{"formula": "Ti4GeC2Sb", "sg": "P-6m2", "xc": "r2SCAN", "density of states at the Fermi level [per eV per atom]": 0.50}
{"formula": "PdSeO3", "sg": "C2/m", "xc": "r2SCAN + spin-orbit coupling", "remark": "The undoped crystal's own electrons and holes change the coefficient by 10 μV/K or more up to 10¹⁸ per cm³ at 600 K and up to 10¹⁹ at 900 K, and the second set's often at heavier doping and lower temperature too. Those values, of which some even have their sign reversed, hang on the gap, and on giving electrons and holes the same relaxation time. r2SCAN usually makes a gap too narrow. HSE06 gives these bands a gap of 2.18 eV", "thermopower of the undoped material at 600 K assuming DOS-proportional scattering [uV/K]": -461, "thermopower of the undoped material at 900 K assuming DOS-proportional scattering [uV/K]": -326}
{"formula": "TiMn2GaC2", "sg": "P63/mmc", "xc": "r2SCAN", "per-atom electron population of the occupied Ti(3d) states": 2.9, "occupied Ti 3d band center relative to the Fermi level [eV]": -3.63, "per-atom electron population of the occupied Mn(3d) states": 5.6, "occupied Mn 3d band center relative to the Fermi level [eV]": -3.11, "per-atom electron population of the occupied Ga(4s) states": 1.2, "occupied Ga 4s band center relative to the Fermi level [eV]": -6.70}
{"formula": "rutile ZnF2", "case": "O_{F} defect", "xc": "r2SCAN with HSE06 band edges", "remark": "further charges may be stable", "photoluminescence linewidth at room temperature for recombination of a valence-band hole with the defect in charge state -1 [eV]": 0.68}
{"formula": "K2(OH)Br", "sg": "P21/m", "xc": "r2SCAN", "electric field gradient (EFG) Vzz at oxygen nuclei [×10²¹ V/m²]": 14.2, "asymmetry parameter of the electric field gradient at O": 0.04, "absolute value of the nuclear quadrupole coupling constant of oxygen [MHz]": 8.78, "frequency of the uppermost O NQR line [MHz]": 2.63, "electric field gradient (EFG) Vzz at hydrogen nuclei [×10²¹ V/m²]": 4.58, "asymmetry parameter of the electric field gradient at H": 0.00}
{"formula": "KLaTeSe", "sg": "R3m", "xc": "r2SCAN+rVV10", "E_f [eV/atom]": -1.91}
{"formula": "Cs3EuF6", "sg": "R-3m", "xc": "r2SCAN", "electric field gradient (EFG) Vzz at fluorine nuclei [×10²¹ V/m²]": 0.53, "asymmetry parameter of the electric field gradient at F": 0.96}
{"formula": "Na2V3Br8", "sg": "R-3m", "xc": "r2SCAN+U+rVV10", "ΔE_hull [meV/atom]": 31, "calculated density [g/cm³]": 3.97}
{"formula": "Li8OsO6", "sg": "P-1", "xc": "r2SCAN", "mean atomic volume [Å³ per atom]": 8.4}
{"formula": "monoclinic Ba2CuSi2O7", "xc": "r2SCAN", "first-neighbor distance r(Si–O) [Å]": 1.60, "first-neighbor distance r(Cu–O) [Å]": 1.93, "first-neighbor distance r(Ba–O) [Å]": 2.62}
{"formula": "Ba8Au5Ge", "sg": "I-4", "xc": "r2SCAN", "electric field gradient (EFG) Vzz at germanium nuclei [×10²¹ V/m²]": 2.95, "asymmetry parameter of the electric field gradient at Ge": 0.00, "absolute value of the nuclear quadrupole coupling constant of germanium [MHz]": 14.0, "frequency of the uppermost Ge NQR line [MHz]": 2.33}
{"formula": "NaCrSnS4", "sg": "Pm", "xc": "r2SCAN + spin-orbit coupling", "magnetocrystalline anisotropy coefficient [MJ/m³]": 0.0029, "magnetocrystalline energy [meV per magnetic atom]": 0.0028}
{"formula": "Zr7N8", "sg": "P-1", "xc": "r2SCAN", "density of states at the Fermi level [per eV per atom]": 0.23}
{"formula": "Sr3Si2As4", "sg": "C2/c", "xc": "G₀W₀@r2SCAN", "G0W0 onset of fast impact ionisation for electrons [eV]": 5.35, "calculated Eg (G0W0, as used in the ionization rates) [eV]": 1.90, "G0W0 quasiparticle lifetime of electrons 15 eV above the conduction band minimum [fs]": 0.44}
{"formula": "Cu3TiTe2Se2", "sg": "Cmm2", "xc": "r2SCAN", "remark": "metallic, and in good metals electrons carry most of the heat", "B/G ratio": 1.91, "P-wave velocity VP [km/s]": 3.09, "transverse speed of sound [km/s]": 1.71, "mean acoustic wave velocity [km/s]": 1.91, "Debye temperature θD [K]": 197, "κL,min [W/m·K]": 0.44}
{"formula": "YMg4Au5", "sg": "P4/mmm", "xc": "r2SCAN", "Y 4d contribution to N(EF) in states per eV per Y atom": 0.80, "Au 5d contribution to N(EF) in states per eV per Au atom": 0.061}
{"formula": "Mg3Ag2Ga2", "sg": "Immm", "xc": "r2SCAN", "E_f [eV/atom]": -0.14}
{"formula": "YMg3Ga2", "sg": "Immm", "xc": "r2SCAN", "bulk elastic modulus [GPa]": 54}
{"formula": "Zr2PdPtCu2Al2", "sg": "P-4m2", "xc": "r2SCAN", "volume-normalized absorption cross section of a small nanosphere in water (400–700 nm) [μm²/μm³]": 15, "volume-normalized absorption cross section of a small nanosphere in water (700–1350 nm) [μm²/μm³]": 4.6}
{"formula": "TiTa2V2B6", "sg": "Cmmm", "xc": "r2SCAN", "calculated Eg (with SOC) [eV]": 0.00}
{"formula": "K2CdZr(C2O4)4·8H2O", "sg": "I-4", "xc": "r2SCAN+rVV10", "average volume of potassium atoms by Bader partitioning [Å3]": 19.3, "average volume of cadmium atoms by Bader partitioning [Å3]": 13.6, "average volume of zirconium atoms by Bader partitioning [Å3]": 9.8, "average volume of hydrogen atoms by Bader partitioning [Å3]": 2.0, "average volume of carbon atoms by Bader partitioning [Å3]": 5.4, "average volume of oxygen atoms by Bader partitioning [Å3]": 16.9}
{"formula": "Cs2Ti(IO3)6", "sg": "R-3", "xc": "r2SCAN", "remark": "without LO-TO splitting", "highest optical phonon frequency at Γ [cm^-1]": 860}
{"formula": "HfZrSeS5", "sg": "Pm", "xc": "r2SCAN + spin-orbit coupling", "remark": "The undoped crystal's own electrons and holes change the coefficient by 10 μV/K or more up to 10¹⁸ per cm³ at 900 K, and the second set's often at heavier doping and lower temperature too. Those values hang on the gap, and on giving electrons and holes the same relaxation time. r2SCAN usually makes a gap too narrow. HSE06 gives these bands a gap of 1.76 eV", "600 K thermoelectric power (TEP) without doping [uV/K]": -358, "900 K thermoelectric power (TEP) without doping [uV/K]": -312}
{"formula": "LaPtIn", "sg": "P-62m", "xc": "r2SCAN", "TCR at room temperature [% per K]": 0.34, "ρ(77 K) [μΩ-cm]": 14, "ρ_wire (8 nm, 300 K, best of three axes) [μΩ-cm]": 58, "current-weighted MFP at room temperature [nm]": 3.4, "Drude lifetime τD at room temperature [fs]": 6.8, "electronic part of the thermal conductivity at room temperature derived from the electrical resistivity via the W–F law [W/m·K]": 11}